At the r2SCAN+rVV10 level, triclinic C16H15N3 (P-1) shows a Pugh's ratio B/G of 2.86, a longitudinal sound velocity of 3.52 km/s, a transverse elastic wave velocity v_t of 1.72 km/s, a Debye sound velocity v_D of 1.93 km/s, a Debye temperature of 279 K and a glass limit of κ_lat of 0.91 W/mK. According to r2SCAN, tetragonal GeMg4Si (P4/mmm) has a Mg RMS displacement per axis at 0 K of 0.060 Å, a Ge RMS displacement per axis at 0 K of 0.042 Å and a Si RMS displacement per axis at 0 K of 0.052 Å. According to r2SCAN, tetragonal AuBaGe2Zn (I-4m2) has a free-carrier plasma frequency of 4.74 eV, an rms Fermi velocity ⟨v_F²⟩^(1/2) of 8.09 ×10⁵ m/s, a ρ_0λ product of 18.5 ×10⁻¹⁶ Ω m², a lowest free-carrier plasma energy of 4.51 eV, a max. plasma freq. of 4.85 eV and a ρ_0λ along the best axis of 17.7 ×10⁻¹⁶ Ω m². At the r2SCAN level, Ca3AsN (Pnma) shows a hole effective mass in the Fröhlich model of 0.47 m₀ and a m_e* (Fröhlich model) of 0.42 m₀. According to r2SCAN, cubic AgAuMgZr (F-43m) has a G of 38.4 GPa, a tensile modulus of 104 GPa, a lateral contraction ratio ν of 0.35, a crystallographic density D_x of 9.31 g/cc, a bulk modulus of 115 GPa and a universal anisotropy index A^U of 1.5. According to HSE06, Cu_{Zn} in wurtzite zinc monoxide (P6_3mc) (remark: at or just beyond a band edge in HSE06) has an E(0/1-) - E_VBM of 2.79 eV and an E_CBM - E(0/1-) of -0.26 eV. Experiment gives ZnO (P63mc) a defect level below the conduction band of 0.2 eV (for Cu, acceptor, Cu on Zn site, ground state). At the r2SCAN+rVV10 level, orthorhombic AsNSr4Te (Cmcm) shows a G of 30.0 GPa, a tensile modulus of 74.0 GPa, a lateral contraction ratio ν of 0.23, a crystallographic density D_x of 4.57 g/cc, a bulk modulus of 46.3 GPa and a universal anisotropy index A^U of 0.32. At the r2SCAN level, the (021) surface of orthorhombic BCoFe (Fmmm) shows a vacuum work function of 4.6 eV. At the MACE-MPA-0 (machine-learned potential) level, rhombohedral HfNa2O6Se (R-3) shows a bulk modulus of 140 GPa. At the r2SCAN level, tetragonal ditantalum boride (I4/mcm) shows a heat of formation of -0.6 eV atom⁻¹. At the r2SCAN with spin–orbit coupling level, negative charge carriers (e⁻) in triclinic B4F2O6Sr (P-1) shows a maximum power factor per unit relaxation time (PF/τ) at 300 K of 3.4 ×10¹⁰ W/(m K² s), a maximum power factor per unit relaxation time (PF/τ) at 600 K of 9.5 ×10¹⁰ W/(m K² s) and a maximum power factor per unit relaxation time (PF/τ) at 900 K of 17 ×10¹⁰ W/(m K² s). According to r2SCAN+rVV10 shifted to the HSE06 gap, monoclinic Er2Na3SbTe6 (C2/m) has a refractive index in the long-wavelength limit of 2.95, an electronic contribution to the dielectric constant of 8.72, an optical constant n at 589 nm of 3.55, a zero-frequency electronic birefringence Δn(0) of 0.267, a 589 nm birefringence of 0.567 and a direct absorption onset at α = 1 μm⁻¹ of 2.42 eV. At the r2SCAN level, monoclinic BaGe2Pt2 (C2/c) shows a N(E_F) with SOC of 0.32 per eV per atom. According to AM05, Au_{Ag}[0] (site 1 of 2) in hexagonal Ag6AuPd (P-6m2) (24-atom host supercell) has a density of states within about 0.4 eV of the Fermi energy of 0.281 states/eV per atom. According to r2SCAN, hexagonal N6Ti2W3 (P6_3/mcm) has a total magnetic moment per atom of 0.2 μ_B/atom. At the HSE06 level, Ba_{K} in orthorhombic AlK2LiP2 (Ibam) (remark: further charges may be stable) shows an E(1+/0) - E_VBM of 2.33 eV and an E_CBM - E(1+/0) of 0.31 eV. According to rVV10, Bi_{Se} (site 7 of 10) in trigonal Pt3Se10SnZr (P3m1) (substituted fraction x = 1/30) has a substitution energy of 0.3 eV. According to r2SCAN+rVV10, tetragonal Hg2SiTe4 (I-42m) has a DOS effective mass m_d* of the conduction band of 0.16 m₀, a conduction-band effective DOS at 300 K of 1.6e+18 per cm³, an energy of the next conduction band above the lowest one of 0.77 eV, a hole effective mass of 0.54 m₀, a hole DOS mass m_dh of 0.88 m₀ and a VB effective density of states at 300 K of 2.1e+19 per cm³. According to SOGGA, monoclinic BiIn2SbTe4 (P2/m) has a bulk modulus of 42 GPa. At the r2SCAN level, MgNiIn3 (P21/m) shows a free-carrier plasma frequency of 4.98 eV, an rms Fermi velocity ⟨v_F²⟩^(1/2) of 7.63 ×10⁵ m/s, a ρ_0λ product of 16.1 ×10⁻¹⁶ Ω m², a lowest free-carrier plasma energy of 4.19 eV, a max. plasma freq. of 5.86 eV and a ρ_0λ along the best axis of 11.6 ×10⁻¹⁶ Ω m². According to r2SCAN+U, Na2TiF5 (P21/c) has a volume per atom of 13 Å3/atom. According to r2SCAN, monoclinic FeRh3Sb8 (P2/m) has a N(E_F) with SOC of 0.24 per eV per atom. At the r2SCAN level, orthorhombic Cd2F7Na2 (Cmmm) shows a heat of formation of -2.4 eV atom⁻¹. According to r2SCAN+rVV10, rhombohedral Br6Cd2NaRb (R3) has an in-plane electron effective mass m*_ab of 0.37 m₀ and a c-axis electron effective mass of 0.29 m₀.